Calculated properties

Zr2PdMn3Al2 in #156 by SOGGA -> unit cell volume (8 atoms) 127.5 Å³
Ru2Al3 in #164 by AM05 -> unit cell volume 76.03 Å³, number of formula units Z 1, volume per atom 15.21 Å³
Ba2Mn2AlIn5 in #139 by PET-OMat-S (machine-learned potential) (remark: not the ground state) -> unit cell volume 525.4 Å³, number of formula units Z 2
SrSiAs2 in I-42d by r²SCAN+rVV10 -> unit cell volume 400.8 Å³, number of formula units Z 4
V4C2PS in #187 by r2SCAN meta-GGA -> cell volume 88.91 Å³, number of atoms in the cell 8, volume per atom 11.11 Å³
Cu3VSe3Te in #160 by PET-OMAD-S (machine-learned potential) -> volume of the unit cell (hexagonal axes, 24 atoms) 522.9 Å³, volume per atom 21.79 Å³
V4WCN4 in P3m1 by PET-OMat-S (machine-learned potential) -> unit cell volume (Z = 1) 91.19 Å³, volume per atom 9.119 Å³
Ba2SrZr3O9 in Cmmm by MACE-MPA-0+D3(BJ) (machine-learned potential) -> volume of the unit cell 448.8 Å³, number of formula units Z 2
V2MoCr in #216 by DFT-LDA -> conventional cell volume (16 atoms) 203.1 Å³
SnGe3 in #44 by rev-vdW-DF2 -> unit cell volume 421.6 Å³, number of atoms in the cell 16, volume per atom 26.35 Å³
RbInSnF6 in P312 by r2SCAN meta-GGA -> cell volume V 182.7 Å³, number of formula units Z 1
TaAl5 in R32 by TM -> volume of the conventional unit cell (hexagonal axes, Z = 3) 284.3 Å³